Formula; Symmetry; Functional; Result
Cr2Pd9Au; P4/mmm; r2SCAN; largest spin moment within a sphere 3.33 μB
CuCoO3; R-3; r²SCAN+U; largest spin moment within a sphere 0.90 μB
NpPbK₂Se₄; P2/m; r²SCAN+rVV10; largest spin moment within a sphere 3.08 μB
W₂O₁₃P₃; P2₁/c; r²SCAN+U; "largest spin moment within a sphere 0.33 μB; best other order less best altermagnet 0.0 meV per magnetic atom"
U₂YNa₃Se₆; C2/m; r²SCAN+rVV10; largest spin moment within a sphere 2.63 μB
Hf2CoSi2; P4/mbm; r2SCAN; largest spin moment within a sphere 0.77 μB
Cr₂WV₆; P1̄; r2SCAN; largest spin moment within a sphere 1.66 μB
RhFeSrP₂; I4̄m2; r2SCAN; largest spin moment within a sphere 2.29 μB
ThCmO4; I41/amd; r2SCAN; largest spin moment within a sphere 5.86 μB
BaIrP₂O₈; C2/m; r2SCAN; largest spin moment within a sphere 0.42 μB
SrMoSbO6; P-31c; r²SCAN+U; largest spin moment within a sphere 0.56 μB
VCrSc₂O₆; R3; r²SCAN+U; largest spin moment within a sphere 2.42 μB
Ca2NiCoSi4O12; C2; r²SCAN+U; largest spin moment within a sphere 2.63 μB
AlCoZr₄; P4/mcc; r2SCAN; largest spin moment within a sphere 0.44 μB
GaSc₅; Cmmm; r2SCAN; largest spin moment within a sphere 0.43 μB
Mg3MnS4; P-43m; r2SCAN; largest spin moment within a sphere 4.24 μB
MgCrVP₂O₁₀H₂; P1̄; r²SCAN+U; largest spin moment within a sphere 2.45 μB
MnSb4S7; C2/m; r²SCAN+rVV10; largest spin moment within a sphere 4.26 μB
Fe₂ZrHf; P4/mmm; r2SCAN; "largest spin moment within a sphere 1.25 μB; best other order less best altermagnet -46 meV per magnetic atom"
MnNaBr₄; C2/c; r²SCAN+U+rVV10; "largest spin moment within a sphere 4.00 μB; best other order less best altermagnet -8.7 meV per magnetic atom"
PdCuO₂; Pmmm; r²SCAN+U; largest spin moment within a sphere 0.57 μB
PdZn₂Rb₃F₉; P3̄m1; r2SCAN; largest spin moment within a sphere 1.40 μB
CoO₂; C2/m; r²SCAN+U+rVV10; largest spin moment within a sphere 1.04 μB
FeZr₂P; P2₁/m; r2SCAN; largest spin moment within a sphere 2.12 μB